Simulation summary

crystal & symmetry & functional & result \\
\hline
Y3Pt2Ge4 & C2/m & DFT-r2SCAN & density of states at the Fermi level with spin-orbit coupling 0.38 per eV per atom \\
IrLa$_{2}$Si$_{3}$ & P6/mmm, hexagonal & DFT-r2SCAN & density of states at the Fermi level with spin-orbit coupling 0.33 per eV per atom; E$_{coh}$ (SOC) 5.66 eV atom⁻¹ \\
IrInBa$_{2}$O$_{6}$ & Fm$\bar{3}$m, cubic & DFT-r2SCAN & density of states at the Fermi level with spin-orbit coupling 0.22 per eV per atom \\
Au$_{2}$Sc & I4/mmm, tetragonal & DFT-r2SCAN & density of states at the Fermi level with spin-orbit coupling 0.34 per eV per atom \\
τ-Ni$_{20}$Hf$_{3}$B$_{6}$ & - & DFT-r2SCAN & density of states at the Fermi level with spin-orbit coupling 0.64 per eV per atom; E$_{coh}$ (SOC) 5.50 eV atom⁻¹ \\
YCaTeSe & R3m, rhombohedral & r2SCAN+rVV10 & density of states at the Fermi level with spin-orbit coupling 0.40 per eV per atom \\
Pt$_{5}$Rh$_{2}$Ti & Pbam, orthorhombic & DFT-r2SCAN & density of states at the Fermi level with spin-orbit coupling 0.91 per eV per atom; E$_{coh}$ (SOC) 5.57 eV atom⁻¹ \\
AlPtRuSc & Pmmm, orthorhombic & DFT-r2SCAN & density of states at the Fermi level with spin-orbit coupling 0.17 per eV per atom; E$_{coh}$ (SOC) 5.73 eV atom⁻¹ \\
D019 Ir$_{3}$W & - & DFT-r2SCAN & density of states at the Fermi level with spin-orbit coupling 0.50 per eV per atom; E$_{coh}$ (SOC) 7.05 eV atom⁻¹ \\
V5RhPt4 & P4/mmm & DFT-r2SCAN & density of states at the Fermi level with spin-orbit coupling 0.63 per eV per atom; E$_{coh}$ (SOC) 5.49 eV atom⁻¹ \\
Fe$_{4}$Ta & I4/m, tetragonal & DFT-r2SCAN & density of states at the Fermi level with spin-orbit coupling 0.56 per eV per atom; E$_{coh}$ (SOC) 5.20 eV atom⁻¹ \\
Sn$_{3}$Co$_{2}$Fe & Pmma, orthorhombic & DFT-r2SCAN & density of states at the Fermi level with spin-orbit coupling 0.53 per eV per atom \\
Pd7BiAs2 & I4/mmm & DFT-r2SCAN & density of states at the Fermi level with spin-orbit coupling 0.53 per eV per atom \\
Ir$_{3}$Rh$_{2}$Cr$_{3}$ & Immm, orthorhombic & DFT-r2SCAN & density of states at the Fermi level with spin-orbit coupling 0.73 per eV per atom; E$_{coh}$ (SOC) 5.22 eV atom⁻¹ \\
InIrRhZr & I$\bar{4}$m2, tetragonal & DFT-r2SCAN & density of states at the Fermi level with spin-orbit coupling 0.25 per eV per atom \\
Mg4PdPt2Ag & R-3m & DFT-r2SCAN & density of states at the Fermi level with spin-orbit coupling 0.32 per eV per atom \\
Hf2FeB2 & P4/mbm & DFT-r2SCAN & density of states at the Fermi level with spin-orbit coupling 0.32 per eV per atom; E$_{coh}$ (SOC) 6.46 eV atom⁻¹ \\
Pd$_{2}$Hf & Cmcm, orthorhombic & DFT-r2SCAN & density of states at the Fermi level with spin-orbit coupling 0.40 per eV per atom \\
AgPdSb$_{6}$ & C2/m, monoclinic & r2SCAN+rVV10 & density of states at the Fermi level with spin-orbit coupling 0.45 per eV per atom \\
1T-NbTe$_{2}$ & P$\bar{3}$m1, trigonal & r2SCAN+rVV10 & density of states at the Fermi level with spin-orbit coupling 0.59 per eV per atom \\
Ir$_{2}$Co & Immm, orthorhombic & DFT-r2SCAN & density of states at the Fermi level with spin-orbit coupling 1.09 per eV per atom; E$_{coh}$ (SOC) 5.77 eV atom⁻¹ \\
YAu2Zn & Fm-3m & DFT-r2SCAN & density of states at the Fermi level with spin-orbit coupling 0.42 per eV per atom \\
TiRhPtIn & I-4m2 & DFT-r2SCAN & density of states at the Fermi level with spin-orbit coupling 0.21 per eV per atom \\
AgTe & C2/m, monoclinic & r2SCAN+rVV10 & density of states at the Fermi level with spin-orbit coupling 0.38 per eV per atom \\